| Formula | Symmetry | Theory | Centre wavenumber of the strongest Raman band [cm⁻¹] | Percentage contribution of the strongest mode to the total integrated Raman intensity | Raman efficiency (strongest line) [×10⁻⁹ per cm per sr] | Total Raman scattering efficiency [×10⁻⁹ per cm per sr] | Tr(ε∞)/3 |
|---|---|---|---|---|---|---|---|
| AgBO₂ | Cc | r2SCAN | 52 | 42 | 120 | 270 | 3.30 |